{"formula": "Zr2Ag", "sg": "I4/mmm", "xc": "r²SCAN", "mean on site force constant (Zr) [N/m]": 135, "mean on site force constant (Ag) [N/m]": 53}
{"formula": "Sr2Mn2O5", "sg": "Pbam, orthorhombic", "xc": "r²SCAN+U", "mean on site force constant (Sr) [N/m]": 119, "mean on site force constant (Mn) [N/m]": 327, "mean on site force constant (O) [N/m]": 168}
{"formula": "ordered Mg0.5Cd0.5Te", "sg": "Pm, monoclinic", "xc": "r²SCAN+rVV10", "mean on site force constant (Mg) [N/m]": 77, "mean on site force constant (Cd) [N/m]": 76, "mean on site force constant (Te) [N/m]": 92}
{"formula": "MnCo4Al5", "sg": "P4/mmm, tetragonal", "xc": "r²SCAN", "mean on site force constant (Mn) [N/m]": 159, "mean on site force constant (Co) [N/m]": 191, "mean on site force constant (Al) [N/m]": 176}
{"formula": "Ag2GaAlO4", "sg": "I-4, tetragonal", "xc": "r²SCAN", "mean on site force constant (Ag) [N/m]": 48, "mean on site force constant (Ga) [N/m]": 368, "mean on site force constant (Al) [N/m]": 425, "mean on site force constant (O) [N/m]": 244}
{"formula": "K4ZnP2", "sg": "R-3m", "xc": "r²SCAN+rVV10", "mean on site force constant (K) [N/m]": 27, "mean on site force constant (Zn) [N/m]": 138, "mean on site force constant (P) [N/m]": 95}
{"formula": "Zn2Ni3O8", "sg": "C2/m, monoclinic", "xc": "r²SCAN+U", "mean on site force constant (Zn) [N/m]": 146, "mean on site force constant (Ni) [N/m]": 592, "mean on site force constant (O) [N/m]": 259}
{"formula": "In2Ge2O7", "sg": "Fd-3m", "xc": "r²SCAN", "mean on site force constant (In) [N/m]": 210, "mean on site force constant (Ge) [N/m]": 436, "mean on site force constant (O) [N/m]": 253}
{"formula": "Mg3InGaO6", "sg": "R3m, rhombohedral", "xc": "r²SCAN", "mean on site force constant (Mg) [N/m]": 207, "mean on site force constant (In) [N/m]": 260, "mean on site force constant (Ga) [N/m]": 336, "mean on site force constant (O) [N/m]": 212}
{"formula": "TlHPO3", "sg": "P21/c", "xc": "r²SCAN", "mean on site force constant (Tl) [N/m]": 29, "mean on site force constant (H) [N/m]": 182, "mean on site force constant (P) [N/m]": 897, "mean on site force constant (O) [N/m]": 347}
{"formula": "Ni3B", "sg": "Cmcm", "xc": "r²SCAN", "mean on site force constant (Ni) [N/m]": 179, "mean on site force constant (B) [N/m]": 162}
{"formula": "Sr2YFe3O8", "sg": "P4/mmm", "xc": "r²SCAN+U", "mean on site force constant (Sr) [N/m]": 98, "mean on site force constant (Y) [N/m]": 190, "mean on site force constant (Fe) [N/m]": 293, "mean on site force constant (O) [N/m]": 172}
{"formula": "Ti2O(PO4)2", "sg": "P-1, triclinic", "xc": "r²SCAN", "mean on site force constant (Ti) [N/m]": 477, "mean on site force constant (P) [N/m]": 976, "mean on site force constant (O) [N/m]": 342}
{"formula": "CaIn2F8", "sg": "C2/m, monoclinic", "xc": "r²SCAN", "mean on site force constant (Ca) [N/m]": 150, "mean on site force constant (In) [N/m]": 319, "mean on site force constant (F) [N/m]": 115}
{"formula": "CoNi7", "sg": "P-6m2, hexagonal", "xc": "r²SCAN", "mean on site force constant (Co) [N/m]": 149, "mean on site force constant (Ni) [N/m]": 143}
{"formula": "wurtzstannite Cu2MnGeSe4", "xc": "r²SCAN", "mean on site force constant (Cu) [N/m]": 64, "mean on site force constant (Mn) [N/m]": 93, "mean on site force constant (Ge) [N/m]": 188, "mean on site force constant (Se) [N/m]": 132}